| compound | symmetry | method | result |
|---|---|---|---|
| CoIn8Li2 | P4/mmm | DFT (r2SCAN) | average QTAIM atomic volume of Li 4.1 Å3; average QTAIM atomic volume of Co 15.9 Å3; average QTAIM atomic volume of In 26.9 Å3 |
| CrGe2 | Pnma | DFT (r2SCAN) | average QTAIM atomic volume of Cr 11.6 Å3; average QTAIM atomic volume of Ge 17.5 Å3 |